1. La2MgIr3Ga4 in P-4m2: DFT-r2SCAN hull distance 69 meV per atom, E_coh 4.93 eV per atom, DOS(E_F) 0.77 per eV per atom, unrenormalized Sommerfeld coefficient γ_0 18.1 mJ/(mol K²), density 9.82 g/cc, DFT+SOC formation energy -0.699 eV per atom
2. Cu₅O(PO₄)₃ in P2₁/m: DFT-r2SCAN hull distance 43 meV per atom, E_coh 4.71 eV per atom, DOS(E_F) 0.15 per eV per atom, unrenormalized Sommerfeld coefficient γ_0 7.3 mJ/(mol K²), density 4.22 g/cc
3. Sr₈Rh₂Pd in P1̄: DFT-r2SCAN hull distance 51 meV per atom, E_coh 2.88 eV per atom, DOS(E_F) 0.56 per eV per atom, unrenormalized Sommerfeld coefficient γ_0 14.5 mJ/(mol K²), density 3.80 g/cc
4. ScCuIn₂ in Cmcm: DFT-r2SCAN hull distance 58 meV per atom, E_coh 3.51 eV per atom, DOS(E_F) 0.44 per eV per atom, unrenormalized Sommerfeld coefficient γ_0 4.16 mJ/(mol K²), density 7.12 g/cc
5. Ba₂Ag₂Al in C2/c: DFT-r2SCAN hull distance 37 meV per atom, E_coh 2.93 eV per atom, DOS(E_F) 0.59 per eV per atom, unrenormalized Sommerfeld coefficient γ_0 7.00 mJ/(mol K²), density 5.65 g/cc
6. AuBiAs₂ in C2/m: DFT-r2SCAN hull distance 33 meV per atom, E_coh 2.87 eV per atom, DOS(E_F) 0.30 per eV per atom, unrenormalized Sommerfeld coefficient γ_0 2.84 mJ/(mol K²), density 9.57 g/cc, DFT+SOC formation energy -0.002 eV per atom
7. TiV₂Ir₉ in P4/mmm: DFT-r2SCAN hull distance 3 meV per atom, E_coh 7.14 eV per atom, DOS(E_F) 0.44 per eV per atom, unrenormalized Sommerfeld coefficient γ_0 12.5 mJ/(mol K²), density 18.61 g/cc, DFT+SOC formation energy -0.626 eV per atom
8. Sr2CaPt in Pnma: DFT-r2SCAN hull distance 33 meV per atom, E_coh 3.41 eV per atom, DOS(E_F) 0.61 per eV per atom, unrenormalized Sommerfeld coefficient γ_0 5.72 mJ/(mol K²), density 4.81 g/cc, DFT+SOC formation energy -0.544 eV per atom
9. PrPd₂Si₂ in I4/mmm: DFT-r2SCAN hull distance 0.0 meV per atom, DOS(E_F) 0.43 per eV per atom, unrenormalized Sommerfeld coefficient γ_0 5.00 mJ/(mol K²), density 7.61 g/cc
10. MnRu in Pm3̄m: DFT-r2SCAN hull distance 0.0 meV per atom, E_coh 4.88 eV per atom, DOS(E_F) 0.48 per eV per atom, unrenormalized Sommerfeld coefficient γ_0 2.28 mJ/(mol K²), density 9.66 g/cc
11. Cr₂P₃ in C2/m: DFT-r2SCAN hull distance 115 meV per atom, E_coh 3.80 eV per atom, DOS(E_F) 0.18 per eV per atom, unrenormalized Sommerfeld coefficient γ_0 2.10 mJ/(mol K²), density 4.49 g/cc
12. MgZrGaAl in Pmmm: DFT-r2SCAN hull distance 41 meV per atom, E_coh 3.90 eV per atom, DOS(E_F) 0.26 per eV per atom, unrenormalized Sommerfeld coefficient γ_0 2.44 mJ/(mol K²), density 4.89 g/cc